DFT results

1. ZIF(Mg) with F at each of ligand sites 2, 4 and 5: PBE-D3 bulk modulus under uniform strain 3.92 GPa, static dielectric constant εs 1.87, mass density (ρ) 1.03 g cm⁻³